First-principles data

r2SCAN predicts that the lanthanum nickel phosphide La2Ni8P in #38 has a P 3p electron count per atom (filled states) of 3.8 and a normalized first moment of the occupied P 3p projected density of states about E_F of -4.82 eV.
r2SCAN gives intermetallic Rh2Pd in #164 a Rh 4d electron count per atom (filled states) of 8.1, a normalized first moment of the occupied Rh 4d projected density of states about E_F of -2.98 eV, a Pd 4d electron count per atom (filled states) of 9.2 and a normalized first moment of the occupied Pd 4d projected density of states about E_F of -3.10 eV.